Simulation summary

HSE gives LaCrS3 (Pnma) a net moment of 0.60 μB/atom.
r²SCAN gives RhGa (P213) a lattice constant a of 4.825 Å, a density of 10.21 g/cm³, a mean distance to the nearest neighbour of 2.519 Å, a shortest distance from Ga to its first shell of neighbours of 2.519 Å and a longest distance from Ga to its first shell of neighbours of 2.988 Å.
r2SCAN+U shifted to the HSE06 gap gives LiCd2MoF8 (Cmmm) an onset of direct absorption at 1 per μm of 5.78 eV, a calculated onset above band gap of 2.78 eV, an onset of direct absorption at 10 per μm of 6.69 eV, a direct absorption at 589 nm of 0.00 per μm and an efficiency of an ideal solar cell 0.5 μm thick by direct absorption of 0.1 %.
MACE-MPA-0 (machine-learned potential) gives MgHf3N4 (Pm-3m) a lowest optical phonon at the zone centre (negative if imaginary) of 102.7 cm⁻¹.